Ca₂GeSe₄ (Pnma) by r2SCAN+rVV10 → conventional cell volume (Z = 4) 799.4 Å³
LiBiS₂ (P4/mmm) by GGA-PBE → conventional cell volume 87.42 Å³, number of atoms in the cell 4
cubic AlN (F4̄3m) by GGA-PBEsol → conventional cell volume (Z = 4) 83.82 Å³, volume per atom 10.48 Å³
K2Ru3BeP4 (C222) by r2SCAN+rVV10 → conventional cell volume 389.0 Å³, number of formula units Z 2